Computed values

* Ti2CuSi4 (Cmcm): r²SCAN D(EF) 0.31 per eV per atom
* Ir2HoSi2 (I4/mmm, tetragonal): r²SCAN D(EF) 0.35 per eV per atom
* GaIrNiV (I-4m2, tetragonal): r²SCAN D(EF) 0.29 per eV per atom
* BiIn2Mg2 (P4/mbm, tetragonal): r²SCAN+rVV10 D(EF) 0.37 per eV per atom
* InCu2Pd5La2 (P4/mbm, tetragonal): r²SCAN D(EF) 0.33 per eV per atom
* SnGaCu2Te4 (I-42m, tetragonal): r²SCAN+rVV10 D(EF) 0.32 per eV per atom
* Zr4N3 (C2/m, monoclinic): r²SCAN D(EF) 0.36 per eV per atom
* TiZrSi (P4/nmm, tetragonal): r²SCAN D(EF) 0.47 per eV per atom
* K2InTe2 (Cmc21): r²SCAN+rVV10 D(EF) 0.11 per eV per atom
* Ta3Ni2Pt3 (Immm): r²SCAN D(EF) 0.80 per eV per atom
* La6Pt2AuN (P21/c): r²SCAN D(EF) 0.82 per eV per atom
* Mn6O5F7 (P1, triclinic): r²SCAN+U D(EF) 0.088 per eV per atom
* Ti3Mn3S8 (R-3m, rhombohedral): r²SCAN D(EF) 0.29 per eV per atom
* CaAsO3 (Cmcm, orthorhombic): r²SCAN D(EF) 0.061 per eV per atom
* Pt5Mg2Si (Pbam, orthorhombic): r²SCAN D(EF) 0.14 per eV per atom
* TiMn2Tl2S6 (C2/m, monoclinic): r²SCAN D(EF) 0.44 per eV per atom
* Sn2InPd2RhLa3 (Amm2, orthorhombic): r²SCAN D(EF) 0.65 per eV per atom
* AlZnMg14 (Amm2, orthorhombic): r²SCAN D(EF) 0.38 per eV per atom
* HfZrInC (P-3m1): r²SCAN D(EF) 0.24 per eV per atom
* Zn2FeHf3 (Cmmm, orthorhombic): r²SCAN D(EF) 0.53 per eV per atom
* Mn2Co2GeSi (Pmc21): r²SCAN D(EF) 0.15 per eV per atom
* ThNi2P2 (P4/nmm): r²SCAN D(EF) 0.43 per eV per atom
* Mn10LaSi2 (C2, monoclinic): r²SCAN D(EF) 0.75 per eV per atom
* CuPdMg2 (P4/mmm, tetragonal): r²SCAN D(EF) 0.33 per eV per atom